Computed values

Task: estimate the r2SCAN+rVV10 result for cubic V3Sn(111) on a cubic CeO2(111) substrate (remark: this method failed a lab check: work of separation).
Answer: work of separation 3.38 J/m²

Task: estimate the r2SCAN+rVV10 result for rhombohedral RbSmS2(0001) on a cubic GaAs(111)A substrate, coincidence cell 2.
Answer: work of separation 0.287 J/m², shortest distance across 3.57 Å and interface dipole -1.75 eV

Q: What does r2SCAN+rVV10 give for cubic Mo(110) on a rhombohedral CdCN2(01-12) substrate (remark: this method failed a lab check: work of separation)?
A: The work of separation is 2.15 J/m².

Q: What does r2SCAN+rVV10 give for the wurtzite-type GaN(11−20)/Al(111) interface (remark: this method failed its lab check)?
A: The work of separation is 1.90 J/m², the work of adhesion (at most twice the metal's surface energy) is 1.90 J/m² and the contact angle is 32 degrees.

Task: estimate the r2SCAN+rVV10 result for cubic Al(111) on a trigonal GaAsO4(01-12) substrate (remark: this method failed a lab check: work of separation).
Answer: work of separation 1.31 J/m²

Q: What does r2SCAN+rVV10 give for Fm-3m YSe(100) on P-3m1 Ho2O2Se(01-11) (remark: this method failed a lab check: work of separation)?
A: The work of separation is 0.72 J/m².

Task: estimate the r2SCAN+rVV10 result for cubic ZrRh3(100) on a cubic MgSe(100) substrate (remark: this method failed a lab check: work of separation).
Answer: work of separation 2.18 J/m²

Experimentally, Fe on BN (cubic) has a work of adhesion of 0.812 J/m² (polycrystal, liquid metal, high pressure high temperature contact, from solidified droplets, wetting angle).
Task: estimate the r2SCAN+rVV10 result for Fe(110) on BN(0001) (layered boron nitride structure) (remark: this method failed its lab check).
Answer: work of separation 0.30 J/m², work of adhesion (at most twice the metal's surface energy) 0.30 J/m² and contact angle 153 degrees

Task: estimate the r2SCAN+rVV10 result for P63/mmc Pt2B(0001) on Fm-3m CrN(100) (remark: this method failed a lab check: work of separation).
Answer: work of separation 2.21 J/m²

Q: What does r2SCAN+rVV10 give for cubic YbHg(100) on a tetragonal CaWO4(001) substrate (remark: this method failed a lab check: work of separation)?
A: The work of separation is 2.19 J/m².

Q: What does r2SCAN+rVV10 give for P63/mmc AuSn(0001) on R-3m KPrO2(0001) (remark: this method failed a lab check: work of separation)?
A: The work of separation is 0.386 J/m².

Task: estimate the r2SCAN+rVV10 result for Pnma Ni3B(001) on C2/m TaAs2(20-1).
Answer: work of separation 3.16 J/m², shortest distance across 2.15 Å and contact potential -0.04 eV